Computed values

Cu7Te [Fm-3m] / PET-MAD-S 1.6 (machine-learned potential) / frequency of the lowest Γ-point optical mode (negative values denote imaginary frequencies): 75.22 cm^-1
triclinic Bi4O7 (bismuth oxide) [P-1] / r2SCAN+D3(BJ)-ATM / frequency of the lowest Γ-point optical mode (negative values denote imaginary frequencies): 53.64 cm^-1 / mean electronic dielectric constant ε∞: 6.120 / isotropically averaged refractive index n(λ → ∞): 2.474
1T-NbTe2, -1.5% uniaxial strain along [1-100] / BEEF-vdW / frequency of the lowest Γ-point optical mode (negative values denote imaginary frequencies): 103.4 cm^-1
hexagonal WSi2 [P6222], +1.6% uniaxial strain along [11-20] / DFT (LDA) / frequency of the lowest Γ-point optical mode (negative values denote imaginary frequencies): 152.8 cm^-1
tetragonal CaYPt2 intermetallic [P4/mmm], -1.5% uniaxial strain along [001] / hybrid DFT (HSE06) / frequency of the lowest Γ-point optical mode (negative values denote imaginary frequencies): 71.12 cm^-1
rhombohedral Sb2Se2Te [R-3m] / vdW-DF3-opt1 / frequency of the lowest Γ-point optical mode (negative values denote imaginary frequencies): 56.04 cm^-1
monoclinic Ca2BiSbO6 [C2/m], on the lattice of Ca2InSbO6 / Hartree-Fock+SOC / frequency of the lowest Γ-point optical mode (negative values denote imaginary frequencies): 10.07 cm^-1
monoclinic CsTlLi2Sn2S4 [Cm] / MACE-MPA-0 (machine-learned potential) / frequency of the lowest Γ-point optical mode (negative values denote imaginary frequencies): 15.73 cm^-1
monoclinic ZnWO4, +1.2% uniaxial strain along [001] / DFT (PBEsol) / frequency of the lowest Γ-point optical mode (negative values denote imaginary frequencies): 86.51 cm^-1 / mean electronic dielectric constant ε∞: 5.448 / isotropically averaged refractive index n(λ → ∞): 2.334; vs observed: unstrained ZnWO4 (P2/c): refractive index = 2.19 (single crystal, at 633 nm)
tetragonal SrZn4Si3 (strontium zinc silicide) [P4/mmm] / DFT (PBEsol) / frequency of the lowest Γ-point optical mode (negative values denote imaginary frequencies): 31.47 cm^-1
rhombohedral In2Al5As4Sb3 [R3m], on the lattice of Ga2Al5As4Sb3 / DFT (r2SCAN) / frequency of the lowest Γ-point optical mode (negative values denote imaginary frequencies): 24.47 cm^-1
VSi [P213] / HSE12s / frequency of the lowest Γ-point optical mode (negative values denote imaginary frequencies): 159.8 cm^-1